crystal	space group	theory	result
Sc2Rh4ZnGa	P4/mmm	r2SCAN	distance to the convex hull 0.0 meV/atom; cohesive energy 5.21 eV atom⁻¹; total DOS at the Fermi energy 0.32 per eV per atom; γ_band 6.00 mJ/(mol K²); density 8.94 g/cm3
LaScRuSi2	I-4m2	r2SCAN	distance to the convex hull 113 meV/atom; cohesive energy 5.51 eV atom⁻¹; total DOS at the Fermi energy 0.53 per eV per atom; γ_band 6.20 mJ/(mol K²); density 5.81 g/cm3
CaYAuSi3	Fmmm	r2SCAN	distance to the convex hull 5 meV/atom; cohesive energy 4.70 eV atom⁻¹; total DOS at the Fermi energy 0.38 per eV per atom; γ_band 5.34 mJ/(mol K²); density 5.58 g/cm3; E_form (SOC) -0.778 eV atom⁻¹
La5Mg4Sn	P4/mmm	r2SCAN	distance to the convex hull 58 meV/atom; cohesive energy 3.24 eV atom⁻¹; total DOS at the Fermi energy 0.87 per eV per atom; γ_band 20.5 mJ/(mol K²); density 4.80 g/cm3; E_form (SOC) -0.264 eV atom⁻¹